Computed values

Compound, Symmetry, Theory, Bulk modulus [GPa]
C6H11ClNO2Rh, "P-1, #2", r2SCAN+rVV10, 10
Sr2PtAgSn2, "Pmc21, #26", r2SCAN meta-GGA, 61
Ru2NbSn, "I4/mmm, #139", r2SCAN meta-GGA, 233
Sr2InGa2, "C2/m, #12", r2SCAN meta-GGA, 39
Mg3P2, "P-3m1, #164", r2SCAN meta-GGA, 66
Nb6AlSn, Amm2, r2SCAN meta-GGA, 166
SrPt3Zn2, "P6/mmm, #191", SevenNet-0 (machine-learned potential), 133
Cs2ZnSn, "Cmcm, #63", DFT (PBEsol), 12
C6H13O3P, "P21/m, #11", r2SCAN+rVV10, 14
Al2SbSe4, "P4/nnc, #126", r2SCAN+rVV10, 27
SrCa3Ag8, R3m, r2SCAN meta-GGA, 57
BaHfN2, "P4/nmm, #129", DFT (PBEsol), 114
Ba8Rh3S, "R-3m, #166", r2SCAN+rVV10, 13
Ag6Mo10O33, P-1, r2SCAN meta-GGA, 63
Hg3ZnSe3Te, "Pmm2, #25", r2SCAN meta-GGA, 50
K2SnNb3O9, "Pmm2, #25", r2SCAN meta-GGA, 148